First-principles data

## Dy3ReO7 (space group C2221), at 300 K
r2SCAN meta-GGA results
lattice component of thermal conductivity (κl): 3.2 W/m·K
κL (isotopically pure): 3.2 W/m·K
κ_lat (grain size 100 nm): 2.2 W/m·K
phonon thermal diffusivity Dph: 1.3 mm²/s
constant-volume heat capacity: 2.50 MJ/(m³ K)
heat-capacity-weighted relative anharmonic linewidth (% of phonon frequency): 3.0

## Ga2CrVO6 (space group R3), at 600 K
r²SCAN+U results
lattice component of thermal conductivity (κl): 4.6 W/m·K
κL (isotopically pure): 4.6 W/m·K
κ_lat (grain size 100 nm): 3.7 W/m·K
phonon thermal diffusivity Dph: 1.2 mm²/s
constant-volume heat capacity: 3.86 MJ/(m³ K)
heat-capacity-weighted relative anharmonic linewidth (% of phonon frequency): 4.2

## Rb2ZnGeSe4 (space group I-42m), for T = 300 K
r²SCAN+rVV10 results
lattice thermal conductivity along the a axis: 1.1 W/m·K
b-axis lattice thermal conductivity: 1.1 W/m·K
LTC along the c-axis: 3.3 W/m·K

## K3Fe2Se4 (space group Pnma), for T = 300 K
r²SCAN+rVV10 results
lattice thermal conductivity along the a axis: 0.62 W/m·K
b-axis lattice thermal conductivity: 0.86 W/m·K
LTC along the c-axis: 0.61 W/m·K